Calculated properties

wurtzite ZnO [P6_3mc], point defect Sb_Zn by r²SCAN with HSE06 band edges (remark: further charges may be stable) → transition level ε(3+/2+) measured from the VBM 1.03 eV, transition level ε(3+/2+) measured down from the CBM 1.49 eV, transition level ε(2+/1+) measured from the VBM 1.32 eV, transition level ε(2+/1+) measured down from the CBM 1.20 eV, transition level ε(1+/0) measured down from the CBM 0.03 eV
Ir4AgCu [Amm2], +2.4% uniaxial strain parallel to [010] by HSE → computed energy band gap 0.00 eV
SrB2S4 [Cc], point defect N_S (site 2 of 4), 1 in every 24 substituted by HISS (remark: doubtful: the cell isn't fully relaxed) → computed maximum gap around the Fermi energy 2.772 eV, computed energy separation between the highest filled and lowest empty states 2.772 eV, cell spin magnetic moment 1 μ_B, largest atomic spin magnetic moment 0.494 μ_B
BaAlBO4 [Cm], point defect Pd_Al by r²SCAN, against HSE06's band edges → donor CTL below the CB minimum 4.54 eV, acceptor level above the VBM 2.49 eV, deepest defect transition level, from the nearer of the VBM and CBM 2.83 eV
Ba2ZnO2F2 [I4/mmm] by HSE → computed Eg (direct) 4.12 eV, computed electronic band gap Eg with SOC included 2.98 eV
ordered Ga0.5Al0.5P [R3m], point defect Mg_Al, under the most favorable growth conditions for the defect by r²SCAN with HSE06 band edges → energy of defect formation with the Fermi level at the gap centre 0.63 eV
Sc3AlN [Cmmm] by r²SCAN → real part ε1 of the complex permittivity for 633 nm light 6.3, imaginary dielectric function ε2(633 nm) 17
Pb2MgIrO6 [C2/m] by HSE (remark: the magnetic order is undecided) → max. atomic moment 1.08 μ_B, magnetic polarization J 0.00 T